Calculated properties

Compound  Symmetry  Functional  Result
AlZr4Se8  F-43m  r²SCAN  E above hull 25 meV/atom; cohesive energy 5.03 eV/atom; N(E_F) 0.38 per eV per atom; band-structure Sommerfeld coefficient γ_band 11.6 mJ/(mol K²); density ρ 5.33 g/cm³
Co1 Ir2 Pd1 Si2  No. 156  PBEsol+DMFT  electronic heat capacity coefficient 26.802 mJ/(mol K²)
In1 Ni2  No. 227  PBEsol+DMFT  electronic heat capacity coefficient 17.349 mJ/(mol K²)
Co6 Y12 Zn1  No. 204  r²SCAN  E above hull 40 meV/atom; cohesive energy 4.25 eV/atom; N(E_F) 0.99 per eV per atom; band-structure Sommerfeld coefficient γ_band 44.5 mJ/(mol K²); density ρ 5.42 g/cm³